DFT results

Calculations on HfCo2Si2 in I4/mmm with r2SCAN yield a total magnetic moment of 0.00 μB/formula unit.
Calculations on TiMnO3-II with r2SCAN+U yield a magnetic moment of 0.00 μB per formula unit.
Calculations on GaPdCo in Pnma with PBE yield a total magnetic moment per formula unit of 0.00 μB.
With r2SCAN, we obtain for Zr4AlN5 in P3m1 a total magnetic moment of 0.00 μB per formula unit.
Calculations on PbPt2Te3 in P-3m1 with r2SCAN+rVV10 yield a total magnetic moment per formula unit of 0.00 μB.
With rev-vdW-DF2, we obtain for GeN2S2O8F6 in C2/m a total magnetization of 0.00 μB per formula unit.
Calculations on MgPo in F-43m with r2SCAN+rVV10 yield a magnetic moment of 0.00 μB/formula unit.
With r2SCAN, we obtain for Pt3Cs2Se4 in Fmmm a magnetic moment of 0.00 μB/formula unit.
Calculations on Mn2Co3Pt3 in Pmm2 with r2SCAN (remark: doubtful: it relaxed to a cell whose proportions differ from the given one's by over 8%; another spin order may be lower) yield a total magnetic moment per formula unit of 14.28 μB.
With r2SCAN, we obtain for Fe5AlSi4 in R-3m a magnetic moment of 0.00 μB per formula unit.
With r2SCAN, we obtain for SrRbSb in P4/nmm a magnetic moment of 0.00 μB per formula unit.
Calculations on Cs2Al2O9P2 in P-1 with r2SCAN yield a net moment per formula unit of 0.00 μB.